Computed values

At the r2SCAN+U+rVV10 level, CaCu6O8 [C2/m] shows a conventional cell volume (Z = 2) of 337.5 Å³.
According to PET-OMat-S (machine-learned potential), Sc4Sb2AsTe [No. 65] has a cell volume of 389.2 Å³ and a number of atoms in the cell of 16.
According to PET-OMAD-S (machine-learned potential), KNa2Au3P2 [No. 166] has a unit-cell volume (hexagonal axes, Z = 3) of 544.4 Å³ and a volume per atom of 22.68 Å³.
According to PBEsol, BiScHf2O8 [P2] has a volume of the conventional unit cell of 147.6 Å³ and a number of formula units Z of 1.
At the LDA level, Pb2CaI6 [P3m1] shows a unit-cell volume of 348.9 Å³ and a number of formula units Z of 1.
According to PBEsol, Lu3FeSb [No. 221] has a unit cell volume of 119.3 Å³ and a number of atoms in the cell of 5.
At the optB86b-vdW+U level, NiO2 (nickel(IV) oxide) [No. 186] shows a volume of the conventional unit cell (Z = 2) of 57.66 Å³.
At the MACE-MPA-0 (machine-learned potential) level, Al5NPAs3 [No. 44] shows a unit cell volume of 392.9 Å³, a number of atoms in the cell of 20 and a volume per atom of 19.65 Å³.
According to r2SCAN, ZrV2CN2 [No. 44] has a conventional cell volume (Z = 2) of 120.9 Å³ and a volume per atom of 10.08 Å³.
According to PET-MAD-S 1.6+D3(BJ) (machine-learned potential), Ga4TeSe2S [No. 6] has a unit-cell volume of 202.8 Å³ and a number of atoms in the cell of 8.
At the PBE0 level, Sr16AlHf7O32 [No. 6] shows a cell volume (56 atoms) of 837.2 Å³.
At the MACE-MPA-0 (machine-learned potential) level, Co3Ru3Al5Ge [No. 35] shows a conventional cell volume (Z = 2) of 304.3 Å³.
At the r2SCAN+D3(BJ) level, GePSe [No. 12] shows a volume of the unit cell of 283.0 Å³ and a number of atoms in the cell of 12.
At the PBEsol level, HfZrSe4 [No. 65] shows a volume of the conventional unit cell of 307.1 Å³ and a number of formula units Z of 2.
According to SevenNet-0 (machine-learned potential), MgCu3S2Te2 [C2] has a conventional cell volume (Z = 2) of 355.7 Å³.
According to LDA, ZrTiSn2Te8 [No. 10] has a conventional cell volume of 347.1 Å³, a number of atoms in the cell of 12 and a volume per atom of 28.92 Å³.
According to r2SCAN, Sr3LaScN4 [No. 2] has a unit-cell volume of 350.8 Å³ and a number of atoms in the cell of 18.
According to PBE, Mo7P [Pm-3] has a unit-cell volume of 122.6 Å³ and a number of formula units Z of 1.
At the rev-vdW-DF2 level, Nb2TaRh [No. 123] shows a volume of the conventional unit cell (4 atoms) of 67.48 Å³.
According to r2SCAN+U+rVV10, CuCoO(AsO4) [No. 2] has a unit cell volume (Z = 4) of 341.8 Å³.
At the r2SCAN level, hexagonal disilver oxide shows a cell volume V of 42.66 Å³, a number of formula units Z of 1 and a volume per atom of 14.22 Å³.
At the r2SCAN+rVV10 level, Sc6Ge7Br14Cl18 [P1] shows a unit cell volume of 1307 Å³ and a number of formula units Z of 1.
According to PBEsol, CrFeIr6 [No. 51] (remark: not the ground state) has a volume of the unit cell of 215.5 Å³ and a number of formula units Z of 2.
According to r2SCAN, ZnCN2 [P63/mmc] has a conventional cell volume of 85.04 Å³ and a number of atoms in the cell of 8.
At the PET-OMat-S (machine-learned potential) level, WMoN2 [No. 25] shows a unit cell volume of 41.05 Å³ and a number of atoms in the cell of 4.
According to r2SCAN, Ga3NPSb [No. 156] has a conventional cell volume of 118.6 Å³, a number of formula units Z of 1 and a volume per atom of 19.77 Å³.
At the r2SCAN+rVV10 level, Tl2SeBr4Cl2 [No. 139] shows a cell volume of 519.1 Å³, a number of atoms in the cell of 18 and a volume per atom of 28.84 Å³.
At the r2SCAN level, Ba4Al6O13 [I-43m] shows a cell volume V of 809.1 Å³ and a number of atoms in the cell of 46.
At the HSEsol level, Na2SiTe4 [No. 14] shows a conventional cell volume (Z = 4) of 895.2 Å³.
According to PBE, CoNiGe4 [P4/nmm] has a cell volume of 186.1 Å³, a number of formula units Z of 2 and a volume per atom of 15.50 Å³.
At the MACE-MPA-0 (machine-learned potential) level, SbGaNP [No. 6] shows a cell volume (Z = 2) of 151.2 Å³ and a volume per atom of 18.90 Å³.
According to r2SCAN+rVV10, KLaTeSe [R3m] has a cell volume (hexagonal axes) of 419.4 Å³ and a number of atoms in the cell of 12.